Computed values

CaIn4Bi2 (P21/c) / r²SCAN+rVV10 / hull distance: 114 meV/atom / cohesion energy: 2.74 eV/atom / density of states at the Fermi energy: 0.34 per eV per atom / Sommerfeld parameter γ from the bare DOS at EF: 5.60 mJ/(mol K²) / mass density: 7.34 g cm⁻³ / heat of formation with spin-orbit effects included: -0.183 eV/atom
AuHgNi10 (C2/m, No. 12) / PBEsol+DMFT / Sommerfeld parameter γ: 234.0 mJ/(mol K²)
BaFeO6Te (P312, No. 149) / r²SCAN+U (remark: Force constants that were fitted to randomly displaced supercells do give a clearly imaginary mode, which these waves may have missed) / S_vib(50 K): 18.9 J/(mol K) / S_vib(100 K): 54.9 J/(mol K) / S_vib(200 K): 126.9 J/(mol K) / S_vib(298 K): 188.1 J/(mol K) / S_vib(600 K): 322.2 J/(mol K) / S_vib(1000 K): 431.1 J/(mol K)
SrMgCu (P-62m) / r²SCAN / hull distance: 71 meV/atom / cohesion energy: 2.50 eV/atom / density of states at the Fermi energy: 0.68 per eV per atom / Sommerfeld parameter γ from the bare DOS at EF: 4.83 mJ/(mol K²) / mass density: 3.77 g cm⁻³
GePt8 (I4/mmm, No. 139) / r²SCAN / hull distance: 52 meV/atom / cohesion energy: 5.57 eV/atom / density of states at the Fermi energy: 1.11 per eV per atom / Sommerfeld parameter γ from the bare DOS at EF: 23.58 mJ/(mol K²) / mass density: 19.82 g cm⁻³ / heat of formation with spin-orbit effects included: -0.078 eV/atom
Cr2CuO8Sr (P-1, No. 2) / r²SCAN / heat capacity at 50 K and constant volume: 50 J/(mol K) / heat capacity at 100 K and constant volume: 110 J/(mol K) / heat capacity at 200 K and constant volume: 181 J/(mol K) / heat capacity at 298 K and constant volume: 220 J/(mol K) / heat capacity at 600 K and constant volume: 270 J/(mol K) / heat capacity at 1000 K and constant volume: 288 J/(mol K)
A15 IrNb3, -1% uniaxial strain along [111] / PBEsol+DMFT / Sommerfeld parameter γ: 8.144 mJ/(mol K²)
BaMgTe2 (Pnma, No. 62), element: Te / PBEsol, harmonic, at constant volume / harmonic lattice specific heat at 298 K computed with the PBEsol functional: 96.8 J/(mol K)
CaNiGe (P4/nmm) / r²SCAN / heat capacity at 50 K and constant volume: 21.6 J/(mol K) / heat capacity at 100 K and constant volume: 48.9 J/(mol K) / heat capacity at 200 K and constant volume: 66.6 J/(mol K) / heat capacity at 298 K and constant volume: 70.8 J/(mol K) / heat capacity at 600 K and constant volume: 73.8 J/(mol K) / heat capacity at 1000 K and constant volume: 74.4 J/(mol K)
LiHfPtTl (F-43m), temperature: 300 / self-consistent phonons (a learned potential corrected by r²SCAN+rVV10, on DFT's structure as the potential relaxed it when warm) / vibrational free energy F_vib at room temperature (SCPH, r²SCAN-corrected ML potential): -27.3 meV/atom / lattice vibrational entropy at room temperature (SCPH, ML force field corrected to r2SCAN): 142.4 J/(mol K) / lowest temperature of dynamical stability from SCPH with an r2SCAN-corrected MLIP: 0.0 K / σ^A (300 K, SCPH, r2SCAN-corrected MLIP, no zero-point motion): 0.17
InAlS2 (I4/mcm) / PBEsol / lowest zone-centre optic mode frequency (negative when imaginary): 43.15 cm⁻¹ / average linear thermal expansion coefficient at room temperature: 20.48 10⁻⁶/K / CTE perpendicular to c at room temperature: 27.57 10⁻⁶/K / αc at room temperature: 6.320 10⁻⁶/K / Gruneisen gamma at room temperature: 1.474 / isobaric heat capacity at room temperature: 91.16 J/(mol K)
Heusler TiCo2Al (Fm-3m), +1% uniaxial strain along [110] / PBEsol+DMFT / Sommerfeld parameter γ: 18.964 mJ/(mol K²)
ordered Cu2CdSn0.875Si0.125Te4 (I-42m, No. 121) / r²SCAN+rVV10, harmonic / r2SCAN zero-point vibrational energy: 22.0 meV/atom / lattice vibrational entropy (r2SCAN, T = 298 K): 346.4 J/(mol K)
Al3IrSr2 (P63/mmc, No. 194) / r²SCAN / hull distance: 68 meV/atom / cohesion energy: 4.09 eV/atom / density of states at the Fermi energy: 0.51 per eV per atom / Sommerfeld parameter γ from the bare DOS at EF: 7.26 mJ/(mol K²) / mass density: 5.68 g cm⁻³ / heat of formation with spin-orbit effects included: -0.504 eV/atom
AlGeY2 (Amm2, No. 38) / r²SCAN / hull distance: 19 meV/atom / cohesion energy: 4.73 eV/atom / density of states at the Fermi energy: 0.34 per eV per atom / Sommerfeld parameter γ from the bare DOS at EF: 3.16 mJ/(mol K²) / mass density: 4.84 g cm⁻³
zircon-type holmium vanadate (HoVO4) / r²SCAN, harmonic / high-to-low edge ratio of the lowest-lying vibrational band gap at the r2SCAN level (1 if no gap opens): 1.51 / r2SCAN zero-point vibrational energy: 71.9 meV/atom / lattice vibrational entropy (r2SCAN, T = 298 K): 120.6 J/(mol K)
(010)-oriented Hf3InTi2 surface (Cmmm, No. 65), 6.6 Å film / PBEsol+DMFT / Sommerfeld parameter γ: 39.552 mJ/(mol K²)
(110)-oriented CrMn2Si surface (Fm-3m, No. 225), 5.9 Å film / PBEsol+DMFT / Sommerfeld parameter γ: 31.172 mJ/(mol K²)
Al3Ni2Ta (P4/mmm, No. 123) / PBEsol+DMFT / Sommerfeld parameter γ: 5.220 mJ/(mol K²)
Au6PtSc2 (C2/m, No. 12) / r²SCAN / hull distance: 76 meV/atom / cohesion energy: 4.43 eV/atom / density of states at the Fermi energy: 0.36 per eV per atom / Sommerfeld parameter γ from the bare DOS at EF: 7.65 mJ/(mol K²) / mass density: 15.33 g cm⁻³ / heat of formation with spin-orbit effects included: -0.627 eV/atom
Cu5Mg2Zn (P4/mmm, No. 123) / r²SCAN / hull distance: 81 meV/atom / cohesion energy: 3.10 eV/atom / density of states at the Fermi energy: 0.28 per eV per atom / Sommerfeld parameter γ from the bare DOS at EF: 5.28 mJ/(mol K²) / mass density: 6.77 g cm⁻³
Ni5Ta (Cmmm, No. 65) / PBEsol+DMFT / Sommerfeld parameter γ: 13.416 mJ/(mol K²)
trinickel phosphide (Ni3P) (Cmcm, No. 63) / PBEsol+DMFT / Sommerfeld parameter γ: 4.960 mJ/(mol K²) [measured: Ni3P (I-4): Sommerfeld coefficient = 5.76 mJ/(mol K²) (single crystal)]
Sc6PS5 (C2/m) / r²SCAN / hull distance: 1 meV/atom / cohesion energy: 5.60 eV/atom / density of states at the Fermi energy: 0.44 per eV per atom / Sommerfeld parameter γ from the bare DOS at EF: 12.4 mJ/(mol K²) / mass density: 3.56 g cm⁻³